DFT results

* GaAs₀.₅P₀.₅ (space group P6₃mc), random-alloy phase: DFT (r2SCAN) formation energy from the elements -0.5 eV per atom
* LaNi₁₂B₆ (space group Cmc2₁): vdW-DF3-opt2 formation energy from the elements -0.4 eV per atom
* HfTi₂GeO₈ (space group Cmmm): DFT (PBEsol) formation energy from the elements -2.9 eV per atom
* Ba2MgP2 (space group Cmc21): DFT (LDA) (remark: doubtful: it includes the strain energy of another functional's geometry) formation energy from the elements -1.0 eV per atom
* HgTlInSnBr₄ (space group Cm): hybrid DFT (HSE06) formation energy from the elements -0.7 eV per atom
* Mg₁₁Mn₂O₁₃ (space group Immm): r²SCAN+U formation energy from the elements -2.9 eV per atom
* ordered Ac₂NOBr₀.₅Cl₀.₅ (space group C222): DFT (PBEsol) formation energy from the elements -2.3 eV per atom
* YMgCu₄ (space group F-43m): DFT (r2SCAN) formation energy from the elements -0.2 eV per atom
* Ac₅O₄(SeO₃)₂Cl₃ (space group C2/m): DFT (r2SCAN) formation energy from the elements -2.8 eV per atom
* TaCoNi₂ (space group Amm2): DFT (PBEsol) formation energy from the elements -0.4 eV per atom
* CsGaCl₃ (space group P-1): r²SCAN+rVV10 formation energy from the elements -1.8 eV per atom
* Ba₃Bi₆GeSe₁₃ (space group P2₁/m): r²SCAN+rVV10 formation energy from the elements -1.0 eV per atom